Simulation summary

Within PET-OMat-S (machine-learned potential), Zr2V2GeSi in P4mm, No. 99 is found to have a unit cell volume of 100.3 Å³ and a number of atoms in the cell of 6.
Within r²SCAN+rVV10, K2HBr in Pnma, No. 62 is found to have a unit cell volume of 460.2 Å³, a number of formula units Z of 4 and a volume per atom of 28.76 Å³.
Within PBE+D3(BJ), K3Cl2Br in P-6m2, No. 187 is found to have a volume of the conventional unit cell of 194.6 Å³ and a number of formula units Z of 1.
Within rVV10, BeMgSn2P4 in I-42m, No. 121 is found to have a volume of the unit cell of 365.3 Å³ and a number of formula units Z of 2.
Cd2SeTe in P-4m2, No. 115 was studied in DFT (PBEsol), where its unit-cell volume equals 124.2 Å³ and its number of atoms in the cell equals 4.
Within DFT (PBEsol), Ta5Ru in Cmmm, No. 65 is found to have a volume of the unit cell (12 atoms) of 201.7 Å³.
Cu2MnAl Heusler alloy in Fm-3m, No. 225 was studied in PBE+D3, where its unit cell volume equals 199.5 Å³, its number of formula units Z equals 4 and its volume per atom equals 12.47 Å³.
Au3Zn in P63/mmc was studied in DFT (PBEsol), where its conventional cell volume equals 129.7 Å³ and its number of atoms in the cell equals 8.
InGaNAs in Pmn2_1, No. 31 was studied in PET-OMat-S (machine-learned potential), where its volume of the conventional unit cell (Z = 2) equals 155.5 Å³.
ZnSiSb2 in P3m1, No. 156 was studied in DFT (PBE), where its conventional cell volume equals 114.5 Å³ and its number of atoms in the cell equals 4.
CaPo in Fm-3m was studied in DFT (r2SCAN), where its unit-cell volume (8 atoms) equals 279.8 Å³.
Within hybrid DFT (HSE06), Zn8Te7S in F-43m, No. 216 is found to have a cell volume V of 1779 Å³ and a number of atoms in the cell of 64.
NaGaBiI in P6_3mc, No. 186 was studied in DFT (PBE), where its cell volume V (8 atoms) equals 361.5 Å³.
Within DFT (PBE), K3BO3 in P-1, No. 2 is found to have a unit cell volume of 270.1 Å³ and a number of formula units Z of 2.
ErAuO in R-3m, No. 166 was studied in DFT (PBE), where its conventional cell volume (hexagonal axes) equals 329.4 Å³ and its number of atoms in the cell equals 18.
Within DFT (LDA), Cs2PbSnI6 in Pmc21 is found to have a unit cell volume (20 atoms) of 815.1 Å³ and a volume per atom of 40.76 Å³.